Computed values

## Na<sub>3</sub>Ca<sub>3</sub>AlSb<sub>4</sub> in P6<sub>3</sub>mc, No. 186, temp. 300 K
r2SCAN+rVV10 results
median free path of the heat carriers: 33 nm
median speed of heat-carrying phonons: 2.0 km/s
median lifetime of the phonons responsible for heat conduction: 13 ps

## KAuO<sub>2</sub> (potassium aurate) in Pmmm, No. 47, temp. 300 K
DFT (r2SCAN) results
median free path of the heat carriers: 18 nm
median speed of heat-carrying phonons: 4.0 km/s
median lifetime of the phonons responsible for heat conduction: 4.9 ps

## MgMnGe<sub>2</sub>O<sub>6</sub> in C2/c, No. 15, temp. 600 K
r2SCAN+U results
median free path of the heat carriers: 27 nm
median speed of heat-carrying phonons: 3.4 km/s
median lifetime of the phonons responsible for heat conduction: 6.0 ps

## NbCoSn in F-43m, No. 216, temp. 600 K
DFT (r2SCAN) results
median free path of the heat carriers: 27 nm
median speed of heat-carrying phonons: 3.0 km/s
median lifetime of the phonons responsible for heat conduction: 6.8 ps

## CaCrF<sub>5</sub> in C2/c, No. 15, temp. 300 K
r2SCAN+U results
median free path of the heat carriers: 3.7 nm
median speed of heat-carrying phonons: 3.2 km/s
median lifetime of the phonons responsible for heat conduction: 1.4 ps

## CsNbO<sub>3</sub> (caesium niobate) in P2<sub>1</sub>/c, No. 14, temp. 300 K
DFT (r2SCAN) results
median free path of the heat carriers: 3.1 nm
median speed of heat-carrying phonons: 1.3 km/s
median lifetime of the phonons responsible for heat conduction: 4.3 ps

## Cs3AlO3 in P21/c, at 300 K
DFT (r2SCAN) results
median free path of the heat carriers: 4.0 nm
median speed of heat-carrying phonons: 1.3 km/s
median lifetime of the phonons responsible for heat conduction: 3.6 ps

## Ba<sub>2</sub>GeAs<sub>2</sub> in P2<sub>1</sub>/c, No. 14, temp. 600 K
r2SCAN+rVV10 results
median free path of the heat carriers: 15 nm
median speed of heat-carrying phonons: 2.0 km/s
median lifetime of the phonons responsible for heat conduction: 6.6 ps